Computed values

Crystal, Space group, Case, Theory, Remark, Result
PdNi2Ti3, P4/mmm, -, r²SCAN, -, EFG Vzz (Ni) -1.11 ×10²¹ V/m²; Ni quadrupolar asymmetry parameter ηQ 0.00; absolute value of the nuclear quadrupole coupling constant of nickel 4.34 MHz; highest NQR transition frequency for Ni 2.17 MHz; EFG Vzz (Pd) 0.97 ×10²¹ V/m²; Pd quadrupolar asymmetry parameter ηQ 0.00
Sc2Ba3O6, I4/mmm, holes, HSE06 with spin–orbit coupling, -, highest power factor normalised by the relaxation time at room temperature 7.4 ×10¹⁰ W/(m K² s); highest power factor normalised by the relaxation time at 600 K 22 ×10¹⁰ W/(m K² s); highest power factor normalised by the relaxation time at 900 K 36 ×10¹⁰ W/(m K² s)
Cs2GeI2Br4, I4/mmm, -, r2SCAN+rVV10, -, volume 36.1 A^3/atom
ferroelectric orthorhombic HfO2, -, (H(i) + V(Hf)) complex, r²SCAN, the host may rearrange around v_Hf–H_i(0); the host may rearrange around v_Hf(-1); v_Hf can rearrange into a lower defect, binding energy of the complex (> 0 is attractive) for V(Hf)′ + H(i)^{•} → (V(Hf)-H(i))^{×} 1.57 eV
UKBr5, C2/c, -, r2SCAN+U, -, volume 40.2 A^3/atom
Ag2Cu9La, R-3m, -, r²SCAN, -, volume 14.4 A^3/atom
Al3Cu2RhSc3, P-62m, -, r²SCAN, -, lattice parameter a 6.886 Å; c-axis length 3.694 Å; density ρ 4.880 g cm⁻³; ⟨dNN⟩ 2.634 Å
MoW3Nb2C6, Pmm2, "P(C) (site 4 of 6), 8.33% P", r²SCAN, -, lattice parameter a 2.875 Å; lattice parameter b 2.987 Å; c-axis length 15.58 Å; mean dopant–neighbour distance over the 6 closest atoms 2.352 Å; volumetric strain based on volume per atom 3.498 %
TaV2MoO6, R3, -, PBEsol+DMFT, -, maximum PM-phase persistent d-shell moment 2.767 Bohr magnetons; largest instantaneous d-electron local moment 2.897 Bohr magnetons
Sb2S3O12, P21/c, "Mg(Sb), site 4e at 0.35 0.06 0.78", r2SCAN with HSE06 band edges, further charges may be stable, zero-phonon line for electron capture in charge state 0 4.06 eV; relaxation energy for electron capture in charge state 0 1.66 eV; average vibrational quantum for electron capture by a centre of charge 0 72 meV; classical barrier height Eb for radiationless electron capture at defect charge 0 0.87 eV; emission maximum assuming radiative electron capture by a center of charge 0 2.40 eV; PL band width W(300 K) for electron capture by the 0 state 0.87 eV
Y4Te3Se2S2, C2/m, -, r2SCAN with spin–orbit coupling, -, undoped electrical conductivity over relaxation time at 900 K 0.0012 ×10¹⁸ per Ω m s
AuPt2Ba2, Immm, -, r²SCAN, -, volume 26.2 A^3/atom
Hf3Si2, P4/mbm, -, r²SCAN, -, square root of the per-axis mean-square displacement (MSD) of Hf at 0 K 0.029 Å; square root of the per-axis mean-square displacement (MSD) of Si at 0 K 0.045 Å
Ni2La3SrO8, Amm2, -, r2SCAN+U, -, 300 K effective density of valence-band states NV 8.9e+19 per cm³; E(VB) − E(VB−1) in the spin channel of the valence-band maximum 0.18 eV; magnitude of the VBM offset between spin channels 0.78 eV
TaSrO2N, Pmc21, -, r2SCAN shifted to the HSE06 gap, -, calculated energy difference ΔE (absorption onset minus band gap) 0.42 eV; photon energy at which the direct absorption coefficient reaches 10 μm⁻¹ 3.81 eV; direct absorption coefficient at 589 nm 0.00 per μm; ideal PCE at 0.5 μm absorber thickness (direct transitions only) 9.0 %
Fe2CuSi, Fm-3m, -, GGA-PBEsol, -, D(E) averaged from about 0.2 eV below to about 0.2 eV above EF 0.953 states/eV per atom; average Fermi velocity 2.525 10⁵ m/s; spin polarisation near the Fermi level -65.77 %; elastic tensor component C11 281.6 GPa; elastic tensor component C12 201.4 GPa; elastic tensor component C44 148.4 GPa